{"formula": "NbTiO₄", "sg": "No. 65", "case": "wavelength: 633, thickness: 10", "xc": "DFT (PBEsol)", "colour coordinate a*": -2, "CIE b*": -17, "C* value in CIELAB colour space": 18, "solar absorptance of a flat surface [%]": 64, "visible light transmittance of a film 10 nm thick [%]": 94, "hyperbolic bandwidth [eV]": 0.28}